crystal, symmetry, method, long-wavelength refractive index, clamped-ion dielectric permittivity ε(∞), index of refraction at 589 nm, long-wavelength refractive-index anisotropy, Δn(589 nm), Abbe value
(H₃O)₂GeF₆·2H₂O, P2₁/c, r²SCAN+rVV10 shifted to the HSE06 gap, 1.40, 1.96, 1.40, 0.021, 0.021, 110